First-principles data

According to PET-OMat-S (machine-learned potential), the lithium copper phosphide LiCu2P2 [I4/mmm, tetragonal] has a unit cell volume (Z = 2) of 143.7 Å³ and a volume per atom of 14.37 Å³.
At the DFT-PBEsol level, the yttrium copper arsenide YCu2As2 [P-3m1, trigonal] shows a cell volume of 90.24 Å³ and a number of formula units Z of 1.
According to DFT-r2SCAN, intermetallic BaPtAu [P-6m2, hexagonal] has a unit cell volume (3 atoms) of 81.48 Å³.
At the DFT-r2SCAN level, Al4CO4 [Cmc21] shows a conventional cell volume of 445.7 Å³, a number of formula units Z of 4 and a volume per atom of 12.38 Å³.
According to DFT-PBEsol, SnCsI2Br perovskite [P4/mmm, tetragonal] has a unit cell volume of 218.4 Å³, a number of atoms in the cell of 5 and a volume per atom of 43.68 Å³.
According to DFT-r2SCAN, the potassium holmium titanium oxide KHoTi2O6 [Pmc21, orthorhombic] has a unit cell volume (Z = 2) of 230.0 Å³.
At the PBE+U level, the vanadium thallium oxide V4TlO10 [C2/m, monoclinic] shows a unit cell volume (Z = 2) of 432.3 Å³ and a volume per atom of 14.41 Å³.
According to r²SCAN+rVV10, the rubidium cerium yttrium selenide Rb4Ce3YSe8 [R-3m, rhombohedral] has a volume of the conventional unit cell (hexagonal axes, 48 atoms) of 1547 Å³.
According to PET-OMat-S (machine-learned potential), InGa2BP4 [R3m] has a volume of the unit cell (hexagonal axes, Z = 3) of 474.3 Å³.
According to DFT-r2SCAN, the strontium calcium ruthenium oxide SrCaRu2O6 [Imm2, orthorhombic] has a cell volume of 237.2 Å³ and a number of formula units Z of 2.
According to DFT-PBEsol, Hf2Zr2CN3 [R-3m] has a volume of the unit cell (hexagonal axes, 24 atoms) of 284.0 Å³.
According to DFT-PBEsol, fcc Ti has a volume of the unit cell of 66.59 Å³, a number of atoms in the cell of 4 and a volume per atom of 16.65 Å³.